Computed values

| compound | space group | system | experiment | functional | remark | result |
|---|---|---|---|---|---|---|
| Ni5Pt2Zn2 | P-1 | - | - | r2SCAN | - | formation energy -0.18 eV/atom |
| cinnabar-type HgO | - | +2% [11-20] uniaxial strain, lateral dimensions fixed | unstrained HgO (montroydite, Pnma): band gap = 1.9 eV | rev-vdW-DF2 | - | computed band gap 1.13 eV |
| trigonal Co2Mg3 intermetallic | No. 164 | at the lattice parameters of Co2In3 | - | PBEsol | - | second-order elastic constant C44 12.88 GPa; maximum local spin moment 1.130 μB |
| orthorhombic W2TiMoTe8 (tungsten titanium molybdenum telluride) | No. 25 | In replacing Ti, substituted fraction x = 1/4 | - | rVV10 | - | D(E) averaged from about 0.4 eV below to about 0.4 eV above E_F 0.445 states/eV per atom |
| orthorhombic CuTaS3 (copper tantalum sulfide) | No. 62 | temperature: 300, grain: 20 | - | r2SCAN+rVV10 | - | κ_L along the highest-κ direction at 300 K (r2SCAN, BTE) 16.86 W/m·K; κ_L (avg., isotopically pure, 300 K, r2SCAN-BTE) 8.63 W/m·K; four-phonon (4ph) share of scattering among the phonons responsible for heat transport at 300 K from the Peierls–Boltzmann equation in r2SCAN 5.0 %; phonon mean free path at which the normalized cumulative κ_L reaches 0.5 (BTE with r2SCAN, T = 300 K) 116.5 nm; lattice thermal conductivity along the a axis at 300 K from the Boltzmann transport equation with r2SCAN 4.38 W/m·K; component of the lattice thermal conductivity tensor along b at 300 K (DFT-r2SCAN, BTE) 16.86 W/m·K |
| Bi2Se3O10(11-1) covered by magnesium oxide (100) | - | - | - | r2SCAN+rVV10 | - | work of separation 0.57 J/m^2; minimum distance across the interface d_min 2.04 angstrom; interface dipole potential step ΔV -0.63 eV |
| gamma-Y2Si2O7 | - | valence-band holes | - | HSE06 with spin–orbit coupling | - | 900 K Seebeck coefficient when doped to 1e+18 carriers per cubic centimeter 826 uV/K; 900 K Seebeck coefficient when doped to 1e+19 carriers per cubic centimeter 628 uV/K; 900 K Seebeck coefficient when doped to 1e+20 carriers per cubic centimeter 430 uV/K; 900 K Seebeck coefficient when doped to 1e+21 carriers per cubic centimeter 236 uV/K |
| Y2CoAl4Ge2 | I4/mmm | - | - | r2SCAN | - | formation energy -0.68 eV/atom |
| tetragonal ordered Co2Si0.5Ge0.5 | No. 123 | - | - | WC | doubtful | net magnetization 0.13 μ_B/atom |
| orthorhombic La2HfSe5 (lanthanum hafnium selenide) | No. 62 | - | - | r2SCAN | - | elastic stiffness C44 50.6 GPa; elastic stiffness C55 25.6 GPa; elastic stiffness C66 44.7 GPa |
| hexagonal Ba3MnN3 (barium manganese nitride) | No. 176 | - | - | optPBE-vdW | - | net magnetization 0.13 μ_B/atom |
| monoclinic Bi3(Se2O5)(SeO3)3F | No. 4 | - | - | r2SCAN | signs depend on the cell's orientation | ionic contribution to the Pockels coefficient r22 1.91 pm/V; ionic contribution to the Pockels coefficient r61 1.37 pm/V; ionic contribution to the Pockels coefficient r52 0.78 pm/V; ionic contribution to the Pockels coefficient r12 0.46 pm/V; ionic contribution to the Pockels coefficient r32 -0.83 pm/V; ionic contribution to the Pockels coefficient r43 -0.48 pm/V |
| trigonal CrRh2O6 (chromium rhodium oxide) | No. 162 | - | - | r2SCAN | - | μ_Cr 1.92 μB; μ_Rh -0.45 μB; μ_O -0.20 μB |
| rhombohedral MgIn(BO3)2 | No. 148 | - | - | HSE06 | - | max abs(m) in O atomic spheres 0.12 μB |
| YAg3Ti4O12 | Im-3 | - | - | r2SCAN | - | computed band gap 0.00 eV |
| trigonal La6RhIr intermetallic | No. 163 | - | - | r2SCAN | - | unscreened intraband plasma energy 2.14 eV; lowest unscreened intraband plasma energy over electric-field directions 1.77 eV; first (lowest) plasmon energy 10.09 eV; plasmonic figure of merit −ε′/ε″ at 633 nm 0.36; solar energy absorption of an opaque layer 41 %; luminous transmittance T_lum for a 10 nm thin film 31 % |
| monoclinic Ca3LaY2Te6 (calcium lanthanum yttrium telluride) | No. 12 | - | - | r2SCAN+rVV10 | - | real relative permittivity (n² − k²) at 633 nm 2.8; ε_2 at 633 nm 1.9 |
| monoclinic Dy2OS2 | No. 14 | - | - | r2SCAN | - | elastic stiffness C11 156 GPa; elastic stiffness C12 71.6 GPa; elastic stiffness C13 57.8 GPa; elastic stiffness C22 167 GPa; elastic stiffness C23 84.1 GPa; elastic stiffness C33 161 GPa |
| monoclinic Mg2ScO2(BO3) | No. 10 | - | - | HSE06 | - | computed direct gap E_g^dir 5.18 eV |
| quaternary Heusler MnCoRhSn | No. 216 | - | - | r2SCAN | - | volumetric mass density 9.64 g/cm³; formation energy with respect to competing phases 3 meV/atom; cohesive energy of the solid 4.53 eV/atom; DOS at the Fermi level 0.30 per eV per atom |
| alpha-MgSO4 | - | N replacing O, 8g position, fractional coordinates 0.23, 0.46, 0.25, growth environment where the defect forms most readily | - | r2SCAN with HSE06 band edges | further charges may be stable | defect formation energy at mid-gap 2.59 eV |
| L12 TaCo3 | Pm-3m | - | - | PET-OMat-S (machine-learned potential) | - | formation energy -0.24 eV/atom |
| Na3HgAs | P21/m | - | - | r2SCAN+rVV10 | - | density of states effective mass for electrons 0.28 m0; conduction band effective density of states N_c at 300 K 3.7e+18 cm^-3; energy offset of the second conduction band from the first 1.56 eV; m_h 0.62 m0; hole DOS effective mass 1.2 m0; effective density of states at the valence band edge at 300 K 3.4e+19 cm^-3 |
| rhombohedral PtNi3 intermetallic | No. 166 | - | - | vdW-DF2 | - | D(E) averaged from about 0.2 eV below to about 0.2 eV above E_F 1.695 states/eV per atom; mean carrier speed at the Fermi energy 2.472 10⁵ m/s; electron spin polarization in an energy window around E_F -75.78 %; maximum local spin moment 0.706 μB |
| Pb2AcPaSe6 | R3 | - | - | r2SCAN+rVV10 | - | formation energy -1.32 eV/atom |
| rhombohedral MoBr6 (molybdenum bromide) | No. 148 | - | - | r2SCAN+rVV10 | - | E(VB) − E(VB−1) 0.07 eV |
| rhombohedral HfW3C2N2 | No. 166 | - | - | PBEsol | doubtful | lattice parameter c 30.10 angstrom |
| monoclinic PbHfO4 (lead hafnium oxide) | No. 13 | - | - | r2SCAN | - | volumetric mass density 8.30 g/cm³; formation energy with respect to competing phases 75 meV/atom; cohesive energy of the solid 5.73 eV/atom |
| rhombohedral CaLa2MnO6 (calcium lanthanum manganese oxide) | No. 148 | - | - | r2SCAN+U | - | Mn–O nearest-neighbor distance 1.91 angstrom; Ca–O nearest-neighbor distance 2.25 angstrom; La–O nearest-neighbor distance 2.39 angstrom |
| orthorhombic Ti2VC3 (titanium vanadium carbide) | No. 71 | - | - | r2SCAN with the coupling to phonons | - | Sommerfeld coefficient γ (r2SCAN, SOC-corrected where applicable) 7.43 mJ/(mol K²) |
| HfSnO4 | Cmmm | temperature: 300, grain: 1000 | - | Boltzmann equation in r2SCAN | - | Tr(κ_L)/3 at 300 K from DFT (r2SCAN) and the Boltzmann transport equation 32.82 W/m·K; 300 K lattice thermal conductivity (LTC) in the lowest-κ direction from r2SCAN Boltzmann transport calculations 25.24 W/m·K; ratio of κ_L in the most conductive direction to that in the least conductive at 300 K (Boltzmann transport, r²SCAN) 1.84; mean ratio of phonon line width to phonon frequency at 300 K (DFT-BTE, r2SCAN) 1.04 %; ratio of coherence conductivity κ_c to total lattice thermal conductivity κ_L at 300 K (BTE with the r2SCAN functional) 0.95 %; r2SCAN-BTE mean phonon thermal conductivity κ_ph at 300 K with 1000 nm grains 27.58 W/m·K |
| KLi2Tl3I6 | C2/m | - | - | r2SCAN+rVV10 | - | magnitude of C_Q(Li) 0.055 MHz; max. NQR freq. (Li) 0.028 MHz |